BaPd3 (space group R-3m) was studied in r²SCAN, where its d ln M/d ln V equals 7.39 and its B equals 92.7 GPa. Within r²SCAN, cubic WCr3 (space group Fm-3m, no. 225) is found to have a d ln M/d ln V of 2.39 and a B of 171 GPa. V5Ge3 (space group I4/mcm) was studied in r²SCAN, where its d ln M/d ln V equals 6.21 and its B equals 142 GPa. tetragonal NbV2Au2 (space group I4/mmm, no. 139) was studied in r²SCAN, where its d ln M/d ln V equals 2.26 and its B equals 146 GPa. La2CoRhGe4 (space group Amm2) was studied in r²SCAN, where its d ln M/d ln V equals 7.09 and its B equals 95.3 GPa. Heusler CeAu2In was studied in r²SCAN, where its d ln M/d ln V equals 0.75 and its B equals 84.6 GPa. Within r²SCAN+U, monoclinic Pr2NiZrO6 (space group P21/c, no. 14) (remark: 4f moments left out) is found to have a d ln M/d ln V of 0.00 and a B of 165 GPa. Within r²SCAN, rhombohedral Sc6SbO12 (space group R-3, no. 148) is found to have a d ln M/d ln V of 0.27 and a B of 161 GPa.